T′-Eu₂CuO₄, Eu-151 Mossbauer data | r2SCAN | isomer shift against EuF3 (Eu): 1.5 mm/s
EuNiGe [P2₁/c, #14], Eu-151 Mossbauer data | r2SCAN | isomer shift against EuF3 (Eu): -7.6 mm/s | quadrupole coupling (Eu): -4.20 mm/s | field gradient Vzz (Eu): -3.34 ×10²¹ V/m² | field gradient's asymmetry (Eu): 0.16